Simulation summary

At the r2SCAN level, Ag2GeS3 (space group Cmc21, orthorhombic) shows a unit cell volume (Z = 4) of 536.6 Å³.

According to r2SCAN, PtHfO4 (space group P2/m) has a unit cell volume of 209.5 Å³ and a number of formula units Z of 3.

According to r2SCAN, Sr2BiTaO6 (space group I4/m) has a unit cell volume (Z = 2) of 295.8 Å³ and a volume per atom of 14.79 Å³.

According to PBEsol, GaInNSb (space group Pmn21, orthorhombic) has a unit cell volume of 154.1 Å³ and a number of formula units Z of 2.

According to rVV10, C9H8BrNTe (space group P-1, triclinic) has a unit cell volume (Z = 2) of 485.4 Å³.

At the r2SCAN level, Nb3O7 (space group I4/mmm, tetragonal) shows a unit cell volume of 839.4 Å³, a number of atoms in the cell of 60 and a volume per atom of 13.99 Å³.

According to MACE-MPA-0 (machine-learned potential), RuBiO3 (space group Pm-3m, cubic) has a unit cell volume of 63.65 Å³ and a number of atoms in the cell of 5.

According to r2SCAN, Pb2Hf2S (space group P-3m1, trigonal) has a unit cell volume (Z = 1) of 122.5 Å³ and a volume per atom of 24.50 Å³.